Simulation summary

## Sn$_{4}$C$_{2}$TeSe in P$\bar{6}$m2, no. 187
r2SCAN results
unit cell volume: 162.3 Å³
number of formula units Z: 1
volume per atom: 20.29 Å³

## Ba2PtSbN in P4/mmm
r2SCAN+rVV10 results
unit cell volume (5 atoms): 136.8 Å³

## YNi2O6 in P-31m
r2SCAN results
unit cell volume (Z = 1): 97.86 Å³

## IrPdCuGa in F-43m
PBEsol results
unit cell volume (16 atoms): 212.9 Å³

## Cu$_{2}$CaSiS$_{4}$ in I$\bar{4}$2m, no. 121
MACE-MPA-0 (machine-learned potential) results
unit cell volume (16 atoms): 320.2 Å³
volume per atom: 20.01 Å³

## KTlPb2Cl6 in R3
PBEsol results
unit cell volume (hexagonal axes): 978.8 Å³
number of formula units Z: 3

## Hg$_{8}$SeTe$_{7}$ in P$\bar{4}$m2, no. 115
r2SCAN+D3(BJ)-ATM results
unit cell volume: 547.8 Å³
number of formula units Z: 1

## Zr$_{2}$NbO$_{6}$ in Immm, no. 71
LAK results
unit cell volume (18 atoms): 201.1 Å³

## Co$_{6}$O$_{12}$H$_{5}$ in P1, no. 1
r2SCAN+U results
unit cell volume: 167.2 Å³
number of formula units Z: 1

## MnNi3 in P63/mmc
PET-OMat-S (machine-learned potential) results
unit cell volume: 90.25 Å³
number of formula units Z: 2

## TiW$_{2}$Ta in Pmmm, no. 47
PBEsol results
unit cell volume: 64.28 Å³
number of atoms in the cell: 4
volume per atom: 16.07 Å³

## rock-salt magnesium selenide
r2SCAN results
unit cell volume: 163.4 Å³
number of atoms in the cell: 8
volume per atom: 20.42 Å³

## Ti3AlN in Cmcm
r2SCAN results
unit cell volume (Z = 4): 276.4 Å³

## Ag$_{5}$Mn$_{3}$ in P2/m, no. 10
r2SCAN results
unit cell volume (Z = 1): 134.3 Å³

## GeNb2Te4 in P21/c
r2SCAN+rVV10 results
unit cell volume (14 atoms): 372.0 Å³

## Pb2Sn2Te3Se in Cm
PET-OMAD-S (machine-learned potential) results
unit cell volume: 495.2 Å³
number of formula units Z: 2